Simulation summary

According to DFT-r2SCAN, Ni₄Sc₃ [R-3, No. 148] has an elastic modulus c11 of 150 GPa, an elastic modulus c12 of 103 GPa, an elastic modulus c13 of 91.0 GPa, an elastic modulus c33 of 193 GPa, an elastic modulus c44 of 32.8 GPa and an elastic modulus c14 of 0.3 GPa. At the r2SCAN+U level, VMn₂Sr₃O₉ [P2/c, No. 13] shows a spacing between the uppermost valence band and the next one of like spin of 0.19 eV. At the r2SCAN + SOC level, 9R-RuBaO₃ [R-3m, No. 166] shows a MCA constant of -7.23 MJ/m³ and a magnetic anisotropy energy (MAE) of -4.7 meV per magnetic atom. According to DFT-r2SCAN, Ruddlesden–Popper Nb₂SrLi₂O₇ [I4/mmm, No. 139] has a m_e* of 0.47 m_0. At the DFT-r2SCAN level, TiAgNaRb₂Se₄ [C222, No. 21] (remark: doubtful: the cell and its end members may not have kept one structure) shows a mixing enthalpy with respect to C222 Rb₂Ag₂TiSe₄ and C222 Rb₂Na₂TiSe₄ of -6.922 meV/atom. According to r2SCAN+rVV10 with HSE06 band edges, a MoSi2-type OsAl₂(001)/cubic SrO(100) heterostructure has a valence-band edge of OsAl₂ above that of SrO of 3.60 eV and a conduction-band edge of OsAl₂ above that of SrO of -0.143 eV. At the DFT-r2SCAN level, Ac₂P₃N₇ [C2/c, No. 15] shows a conduction-band effective mass at 13° from [101] of 0.72 m_0, an electron effective mass along the b axis of 1.2 m_0 and a conduction-band effective mass at 14° from [10−1] of 1.3 m_0. At the DFT-r2SCAN level, FeMo₂Ti₈ [C2/m, No. 12] shows an average Bader volume per Ti atom of 12.8 Å^3, an average Bader volume per Mo atom of 26.5 Å^3 and an average Bader volume per Fe atom of 23.2 Å^3.